Simulation summary

## CdTe (cadmium telluride), +2.4% biaxial strain in the (001) plane, other dimensions held
Stillinger-Weber (force field) results
strain energy Es: 11.23 meV atom⁻¹
average in-plane stress (tensile positive): 2.113 GPa

## wurtzite AlSb (P63mc), -2.25% biaxial strain in the (10-10) plane, other dimensions held
PET-MAD-S 1.6+D3(BJ) (machine-learned potential) results
strain energy Es: 12.14 meV atom⁻¹
average in-plane stress (tensile positive): -3.126 GPa

## InP (indium phosphide), -2% biaxial strain in the (110) plane
GFN1-xTB (tight binding) results
strain energy Es: 7.465 meV atom⁻¹
average in-plane stress (tensile positive): -2.255 GPa

## ZnSe (zinc selenide), +2% biaxial strain in the (001) plane, other dimensions held
DFT-PBE results
strain energy Es: 6.609 meV atom⁻¹
average in-plane stress (tensile positive): 2.292 GPa

## Janus SnSSe (P3m1, #156), +1% biaxial strain in the (0001) plane
DFT (LDA) results
strain energy Es: 1.633 meV atom⁻¹
average in-plane stress (tensile positive): 1.109 GPa

## ordered Mg0.5Zn0.5O (Pmc21, #26), +1.5% shear strain between [001] and [100]
vdW-DF results
strain energy Es: 0.375 meV atom⁻¹
τ: 0.640 GPa

## tetragonal rutile tin dioxide, +1% uniaxial strain along [001], other dimensions held
AM05 results
strain energy Es: 1.446 meV atom⁻¹
axial stress under uniaxial loading (tensile positive): 3.646 GPa

## BeHgZn2Te4 (Pm), +4.5% biaxial strain in the (001) plane
MACE-MPA-0 (machine-learned potential) results
strain energy Es: 28.48 meV atom⁻¹
average in-plane stress (tensile positive): 3.258 GPa

## rutile germanium dioxide (P42/mnm, #136), +1.5% uniaxial strain along [110]
DFT-PBE results
strain energy Es: 2.139 meV atom⁻¹
axial stress under uniaxial loading (tensile positive): 5.086 GPa

## zinc-blende CdSe (F-43m), +0.8% biaxial strain in the (001) plane
Stillinger-Weber (force field) results
strain energy Es: 1.020 meV atom⁻¹
average in-plane stress (tensile positive): 0.730 GPa

## Pt (platinum), -2.4% uniaxial strain along [110], other dimensions held
PET-OMat-S (machine-learned potential) results
strain energy Es: 10.04 meV atom⁻¹
axial stress under uniaxial loading (tensile positive): -8.480 GPa

## In4Al2As3Sb3 (P3m1, #156), -1.6% uniaxial strain along [11-20]
DFT-PBEsol results
strain energy Es: 1.389 meV atom⁻¹
axial stress under uniaxial loading (tensile positive): -1.042 GPa